DFT results

Mg<sub>3</sub>Ge<sub>2</sub>O<sub>5</sub>(OH)<sub>4</sub> [P31m] was studied in derived from HSE06, and from the study of self-trapping (r²SCAN+rVV10, with the carrier's self-interaction removed), with any spin-orbit correction, where its calculated band gap (including any spin-orbit correction) minus the self-trapped hole level depth equals 2.48 eV.
MgBeO<sub>2</sub> [I-42d] was studied in derived from HSE06, and from the study of self-trapping (r²SCAN, with the carrier's self-interaction removed), with any spin-orbit correction, where its calculated band gap (including any spin-orbit correction) minus the self-trapped hole level depth equals 3.67 eV.